Computed values

According to the study of doping limits (r2SCAN+rVV10, against HSE06's band edges), Ag2CdSiTeSe3 (Cm) has a n-type doping limit below the conduction-band bottom of 0.56 eV, a p-type doping limit above the valence-band top of 0.06 eV and a lower doping limit of 0.06 eV.
At the the study of doping limits (r2SCAN, against HSE06's band edges) level, Ca2AgTaO6 (P2_1/m) shows a n-type doping limit below the conduction-band bottom of -0.77 eV, a p-type doping limit above the valence-band top of 1.34 eV and a lower doping limit of -0.77 eV.
At the the study of doping limits (r2SCAN+rVV10, against HSE06's band edges) level, Pt3P2S8 (P-3m1) shows a n-type doping limit below the conduction-band bottom of 0.92 eV.
At the the study of doping limits (r2SCAN, against HSE06's band edges) level, tetraindium triselenide (Pnnm) shows a n-type doping limit below the conduction-band bottom of -0.16 eV and a p-type doping limit above the valence-band top of 0.39 eV.
At the the study of doping limits (r2SCAN, against HSE06's band edges) level, ilmenite-type magnesium titanate shows a n-type doping limit below the conduction-band bottom of 0.32 eV and a p-type doping limit above the valence-band top of 2.06 eV.
At the the study of doping limits (r2SCAN, against HSE06's band edges) level, spinel cadmium indate (Fd-3m) shows a n-type doping limit below the conduction-band bottom of -1.41 eV and a p-type doping limit above the valence-band top of 1.86 eV.
At the the study of doping limits (r2SCAN, against HSE06's band edges) level, Pb3TiO5 (P2_1) shows a n-type doping limit below the conduction-band bottom of 0.91 eV and a p-type doping limit above the valence-band top of 0.78 eV.
At the the study of doping limits (r2SCAN+rVV10, against HSE06's band edges) level, Tl2CdCl8 (C2/m) shows a n-type doping limit below the conduction-band bottom of 0.46 eV and a p-type doping limit above the valence-band top of 1.16 eV.
At the the study of doping limits (r2SCAN, against HSE06's band edges) level, Lu2TiO5 (Cmcm) shows a n-type doping limit below the conduction-band bottom of 0.54 eV.
At the the study of doping limits (r2SCAN, against HSE06's band edges) level, orthorhombic potassium thiocyanate shows a n-type doping limit below the conduction-band bottom of 1.79 eV, a p-type doping limit above the valence-band top of 1.54 eV and a higher doping limit of 1.79 eV.